Computed values

AlCu2Mo (space group F-43m) was studied in AM05, where its net magnetization equals 0.00 Bohr magnetons per atom.
Within PBEsol, from the optical spectrum, MgPtGe (space group Pnma) (wavelength: 633, thickness: 10) is found to have a free-carrier plasma frequency ω_p of 4.92 eV.
Within GGA-PBE, Cr2AgTe4 (space group Fd-3m) is found to have a max. atomic moment of 2.93 μB, a spontaneous magnetization of 0.34 T, an absolute spin polarisation at the Fermi level of 37 % and a FM stabilisation energy against the most favourable competing order of 39 meV per magnetic atom.
RhSrGe (space group P4/nmm) was studied in phonons alone in PBEsol, at 300 K, where its electron MFP at 300 K equals 6.6 nm.
Within r²SCAN+rVV10, Hg2P3Cl (space group C2/c) (remark: without LO-TO splitting) is found to have a highest optical phonon frequency at Γ of 464 cm-1.
HfLu2B6 (space group R-3m) was studied in PET-OMAD-S (machine-learned potential), where its G_Hill equals 178.1 GPa, its Young's modulus (Voigt–Reuss–Hill average) equals 416.8 GPa, its Γ-point frequency of the computational cell's topmost phonon branch equals 757.1 cm-1, its enthalpy of mixing ΔH_mix from the P6/mmm end members LuB2 and HfB2 equals 6.589 meV per atom, its Voigt-Reuss-Hill Poisson ratio ν_VRH equals 0.170 and its v_L (polycrystal) equals 6.497 km s⁻¹.
Within r²SCAN, for the best-conducting or the mean polarisation, ZrSCl (space group P3m1) is found to have a photon energy for an interband contribution of 1 to the imaginary permittivity (light polarized along the best-conducting direction or polarization-averaged) of 0.69 eV and an E_pl of the lowest plasmon mode (best-conducting or average polarization) of 1.86 eV.
V2Ni (space group Fm-3m) was studied in MACE-MPA-0 (machine-learned potential), where its enthalpy of formation equals 0.45 eV atom⁻¹.